Simulation summary

With r2SCAN, we obtain for CmSb3O9 (No. 63) a M_tot of 0.00 μB per formula unit.